Calculations on InNi$_{2}$Sc$_{2}$ in P4/mbm with r2SCAN yield a conventional cell volume (Z = 2) of 168.9 Å³. With WC, we obtain for iridium a conventional cell volume (4 atoms) of 56.78 Å³. With HSEsol, we obtain for Rb$_{3}$Sb$_{7}$ in R3m a conventional cell volume (hexagonal axes) of 1293 Å³ and a number of formula units Z of 3. With PBEsol, we obtain for Hf$_{3}$CN$_{2}$ in Immm a conventional cell volume of 139.5 Å³ and a number of atoms in the cell of 12. With r2SCAN, we obtain for PdTi$_{2}$BaAs$_{4}$ in Pbcm a conventional cell volume (32 atoms) of 702.4 Å³. Calculations on Al$_{5}$InAs$_{6}$ in Pm with PBEsol yield a conventional cell volume (Z = 1) of 284.5 Å³ and a volume per atom of 23.71 Å³. Calculations on BeRb$_{2}$SiO$_{4}$ in F-43m with r2SCAN yield a conventional cell volume of 430.4 Å³ and a number of atoms in the cell of 32. With MACE-MPA-0 (machine-learned potential), we obtain for MgNa$_{2}$Se$_{2}$ in P-4m2 a conventional cell volume (5 atoms) of 144.6 Å³. Calculations on Ga$_{2}$NAs in P3m1 with rMS-RPBEl yield a conventional cell volume of 68.58 Å³ and a number of formula units Z of 1. With PBEsol, we obtain for Sr4In2Au6SnGe7 in I-42m a conventional cell volume of 881.4 Å³ and a number of formula units Z of 2. With SevenNet-0 (machine-learned potential), we obtain for MnCuCs$_{2}$I$_{3}$Cl$_{3}$ in Fmm2 a conventional cell volume (Z = 4) of 1393 Å³. Calculations on YPt2Al2 in P4/nmm with r2SCAN yield a conventional cell volume of 181.8 Å³, a number of formula units Z of 2 and a volume per atom of 18.18 Å³.